With r²SCAN with HSE06 band edges, we obtain for an O substitutional on P in alpha-iron tetraphosphide (site 4e at 0.35 0.11 0.15, in the growth that favours it most) a formation energy (EF = Eg/2) of 2.18 eV. With r²SCAN with HSE06 band edges, we obtain for Sc on Y's site in Y3ScO6 (space group Cmc21) (site 8b at 0.2 0.39 0.05, in the growth that favours it most) (remark: further charges may be stable) a formation energy (EF = Eg/2) of 0.31 eV. With r²SCAN with HSE06 band edges, we obtain for a Mg substitutional on Cu in trigonal Cu1 S2 Sc1 (space group P3m1, no. 156) (in the growth that favours it most) a formation energy (EF = Eg/2) of 0.95 eV. With r²SCAN with HSE06 band edges, we obtain for Li on Mg's site in antifluorite Mg2Ge (space group Fm-3m) (in the growth that favours it most) a formation energy (EF = Eg/2) of 0.06 eV. With r²SCAN with HSE06 band edges, we obtain for a Cd antisite on the Mg site in monoclinic Cd1 Mg5 S6 (space group C2/m, no. 12) (site 4g at 0 0.33 0, in the growth that favours it most) a formation energy (EF = Eg/2) of 0.31 eV. With r²SCAN with HSE06 band edges, we obtain for a Nd substitutional on Ca in hexagonal Ca1 Cu1 Sb1 (space group P6₃/mmc, no. 194) (in the growth that favours it most) a formation energy (EF = Eg/2) of 0.88 eV. Calculations on a Tb substitutional on Tl in monoclinic I5 Rb3 Tl2 (space group C2/m, no. 12) (in the growth that favours it most) with r²SCAN+rVV10 with HSE06 band edges (remark: further charges may be stable) yield a formation energy (EF = Eg/2) of 0.62 eV. Calculations on interstitial N in monoclinic Al2 Ga1 N3 (space group Cm, no. 8) (in the growth that favours it most) with r²SCAN with HSE06 band edges (remark: further charges may be stable) yield a formation energy (EF = Eg/2) of 5.58 eV.